Calculated properties

hexagonal MgMoN2 (P63/mmc, no. 194) was studied in r²SCAN, quasi-harmonic to first order, at constant pressure, with the electrons' part, if any, where its heat capacity at constant pressure at 300 K (r2SCAN) equals 68.4 J/(mol K).

Within r²SCAN, quasi-harmonic to first order, at constant pressure, with the electrons' part, if any, Nb3AlB8 (P6/mmm) is found to have a heat capacity at constant pressure at 300 K (r2SCAN) of 197 J/(mol K).

Within r²SCAN, quasi-harmonic to first order, at constant pressure, with the electrons' part, if any, hexagonal FeAl3N4 (P63mc, no. 186) is found to have a heat capacity at constant pressure at 300 K (r2SCAN) of 128.8 J/(mol K).

rhombohedral PbBi2Te4 (R-3m, no. 166) was studied in r²SCAN+rVV10, quasi-harmonic to first order, at constant pressure, with the electrons' part, if any, where its heat capacity at constant pressure at 300 K (r2SCAN) equals 175.0 J/(mol K).

MnGa2Se4 (I-42m) was studied in r²SCAN, quasi-harmonic to first order, at constant pressure, with the electrons' part, if any, where its heat capacity at constant pressure at 300 K (r2SCAN) equals 165.9 J/(mol K).

Within r²SCAN, quasi-harmonic to first order, at constant pressure, with the electrons' part, if any, cubic Ti6PdAs (Pm-3, no. 200) is found to have a heat capacity at constant pressure at 300 K (r2SCAN) of 193.6 J/(mol K).

Within r²SCAN, quasi-harmonic to first order, at constant pressure, with the electrons' part, if any, cubic iron mononitride (FeN) (F-43m, no. 216) is found to have a heat capacity at constant pressure at 300 K (r2SCAN) of 37.8 J/(mol K).

hexagonal Li6BeO4 (P63mc, no. 186) was studied in r²SCAN, quasi-harmonic to first order, at constant pressure, with the electrons' part, if any, where its heat capacity at constant pressure at 300 K (r2SCAN) equals 194 J/(mol K).

Within r²SCAN, quasi-harmonic to first order, at constant pressure, with the electrons' part, if any, Fe3Ni2 (I4/mmm) is found to have a heat capacity at constant pressure at 300 K (r2SCAN) of 119.5 J/(mol K).

In the lab, TiO (α) shows a heat capacity of 9.55 cal/(mol K) (298 K). TiO (P-62m) was studied in r²SCAN, quasi-harmonic to first order, at constant pressure, with the electrons' part, if any, where its heat capacity at constant pressure at 300 K (r2SCAN) equals 37.4 J/(mol K).

Within r²SCAN, quasi-harmonic to first order, at constant pressure, with the electrons' part, if any, orthorhombic Sc2HgN (Cmcm, no. 63) is found to have a heat capacity at constant pressure at 300 K (r2SCAN) of 89.6 J/(mol K).

Within r²SCAN, quasi-harmonic to first order, at constant pressure, with the electrons' part, if any, ScNiBC (P4/nmm) is found to have a heat capacity at constant pressure at 300 K (r2SCAN) of 75.2 J/(mol K).

Within r²SCAN, quasi-harmonic to first order, at constant pressure, with the electrons' part, if any, orthorhombic Sm3Mg4Ga4 (Immm, no. 71) is found to have a heat capacity at constant pressure at 300 K (r2SCAN) of 266 J/(mol K).

Experiment gives ZnO (hexagonal, P63mc) a heat capacity of 40.2 J/(mol K) (single crystal). Within r²SCAN, quasi-harmonic to first order, at constant pressure, with the electrons' part, if any, hexagonal zinc monoxide (ZnO) (P63mc, no. 186) is found to have a heat capacity at constant pressure at 300 K (r2SCAN) of 40.2 J/(mol K).

monoclinic CaGe2O5 (C2/c, no. 15) was studied in r²SCAN, quasi-harmonic to first order, at constant pressure, with the electrons' part, if any, where its heat capacity at constant pressure at 300 K (r2SCAN) equals 146.4 J/(mol K).

HgZnTe2 (P-4m2) was studied in r²SCAN+rVV10, quasi-harmonic to first order, at constant pressure, with the electrons' part, if any, where its heat capacity at constant pressure at 300 K (r2SCAN) equals 97.6 J/(mol K).

Ag2CdGeS4 (Pmn21) was studied in r²SCAN, quasi-harmonic to first order, at constant pressure, with the electrons' part, if any, where its heat capacity at constant pressure at 300 K (r2SCAN) equals 184.8 J/(mol K).

As measured, PbTe (Fm-3m) has a heat capacity of 50.7 J/(mol K). rock-salt lead monotelluride (PbTe) was studied in r²SCAN, quasi-harmonic to first order, at constant pressure, with the electrons' part, if any, where its heat capacity at constant pressure at 300 K (r2SCAN) equals 52.4 J/(mol K).

Within r²SCAN, quasi-harmonic to first order, at constant pressure, with the electrons' part, if any, trigonal Mg3Ta6O11 (P-3m1, no. 164) is found to have a heat capacity at constant pressure at 300 K (r2SCAN) of 388 J/(mol K).

Within r²SCAN+rVV10, quasi-harmonic to first order, at constant pressure, with the electrons' part, if any, hexagonal NaC6 (P6/mmm, no. 191) is found to have a heat capacity at constant pressure at 300 K (r2SCAN) of 84.7 J/(mol K).

Within r²SCAN, quasi-harmonic to first order, at constant pressure, with the electrons' part, if any, orthorhombic Ti5B6 (Cmmm, no. 65) is found to have a heat capacity at constant pressure at 300 K (r2SCAN) of 190 J/(mol K).

In the lab, Mg2V2O7 (P-1) shows a heat capacity of 203.47 J/(mol K) (triclinic, 298 K). β-magnesium pyrovanadate (Mg2V2O7) was studied in r²SCAN, quasi-harmonic to first order, at constant pressure, with the electrons' part, if any, where its heat capacity at constant pressure at 300 K (r2SCAN) equals 201 J/(mol K).

Measurements on TiFe (Pm-3m) find a heat capacity of 46.75 J/(mol K) (298 K). CsCl-type TiFe was studied in r²SCAN, quasi-harmonic to first order, at constant pressure, with the electrons' part, if any, where its heat capacity at constant pressure at 300 K (r2SCAN) equals 44.8 J/(mol K).

Within r²SCAN, quasi-harmonic to first order, at constant pressure, with the electrons' part, if any, HoTm6S8 (Fm-3m) is found to have a heat capacity at constant pressure at 300 K (r2SCAN) of 352 J/(mol K).